Simulation summary

LC-ωPBE+SOC predicts that KTlPdCl3Br (Pm) has a conventional cell volume (Z = 1) of 223.4 Å³ and a volume per atom of 31.92 Å³.
PET-OMat-S (machine-learned potential) gives Sc4Hf3Zr3Co4 (P-1) a conventional cell volume (14 atoms) of 272.3 Å³ and a volume per atom of 19.45 Å³.
HSE06 gives Nb2AlC (R-3m) a conventional cell volume (hexagonal axes) of 175.8 Å³ and a number of atoms in the cell of 12.
PBEsol gives YSc3AlN5 (Cm) a conventional cell volume (20 atoms) of 226.6 Å³.
r²SCAN gives CoRh2O4 (Fd-3m) a conventional cell volume (Z = 8) of 614.3 Å³ and a volume per atom of 10.97 Å³.
r2SCAN+D3(BJ) gives Ga2TeSe (P3m1) a conventional cell volume of 438.1 Å³ and a number of formula units Z of 4.
PET-OMat-S (machine-learned potential) gives Mn2Fe3Rh2Ni3 (P4/mmm) a conventional cell volume (10 atoms) of 119.6 Å³ and a volume per atom of 11.96 Å³.
r²SCAN gives Cd3ZnO4 (C2/m) a conventional cell volume (16 atoms) of 194.9 Å³.
r²SCAN gives HoNbB4 (Pbam) a conventional cell volume (Z = 4) of 261.6 Å³.
PBE predicts that L10 NiPt (P4/mmm) has a conventional cell volume (2 atoms) of 26.81 Å³.
r²SCAN gives Zn2Si2As3P (C2) a conventional cell volume of 332.6 Å³ and a number of formula units Z of 2.
r²SCAN predicts that Pd8InSb2 (C2/m) has a conventional cell volume of 368.3 Å³ and a number of formula units Z of 2.